Calculated properties

formula & symmetry & case & method & result \\
\hline
IrNiMg & Imma, No. 74 & (011) face, terminated by a half-occupied layer of Mg over Ir & r2SCAN & workfunction 4.1 eV \\
InPS4 & I-4, No. 82 & - & r2SCAN & phonon free energy at 50 K 46 meV atom⁻¹; phonon free energy at 100 K 42 meV atom⁻¹; phonon free energy at 200 K 26 meV atom⁻¹; phonon free energy at 298 K 1 meV atom⁻¹; phonon free energy at 600 K -117 meV atom⁻¹; phonon free energy at 1000 K -331 meV atom⁻¹ \\
Cr5ZnSe8 & F-43m, No. 216 & (111) face & r2SCAN & specific surface energy 0.7 J m-2 \\
GaLiK2F6 & Fm-3m, No. 225 & Ba at the K position, at the allowed chemical potentials that minimize its formation energy & r2SCAN with HSE06 band edges & formation energy E_f of the defect with charge +1 for a Fermi level at the top of the valence band -5.48 eV; formation energy E_f of the defect with charge -1 for a Fermi level at the top of the valence band 9.75 eV \\
HfCoZn & Cmcm & +1.5% uniaxial strain along [100] & HSE06 & computed band-gap energy 0.0 eV \\
CaNiSi2O6 & C2/c & - & r2SCAN+U & computed band-gap energy 4.7 eV \\
CaC2S2O6F6 & R-3, No. 148 & - & r2SCAN+rVV10 & m_h (∥ ab) 6.2 mₑ \\
TiNiFrOF5 & Imma, No. 74 & - & r2SCAN+U & computed band-gap energy 3.6 eV \\
hexagonal GaPtMn & - & - & r2SCAN, corrected for spin-orbit coupling & ΔH_f -0.6 eV per atom \\
TlRbO2 & R-3m, No. 166 & - & r2SCAN & nearest-neighbour bond length d(Tl–O) 2.33 angstrom; nearest-neighbour bond length d(Rb–O) 2.85 angstrom \\
WNaSbO6 & Imma, No. 74 & - & r2SCAN & energy above the ground-state hull 22 meV atom⁻¹; cohesive energy 5.18 eV per atom; density ρ 5.23 g/cm³; energy of formation including the spin-orbit interaction -1.989 eV per atom \\
BaPt2GeSb & P21/m & - & r2SCAN & absolute value of eQV_zz/h at the germanium nucleus 33.9 MHz; highest Ge NQR frequency 5.62 MHz; electric field gradient V_zz at Sb 8.77 ×10²¹ V/m²; EFG asymmetry parameter η at the Sb site 0.20; absolute value of eQV_zz/h at the antimony nucleus 115 MHz; highest Sb NQR frequency 34.3 MHz \\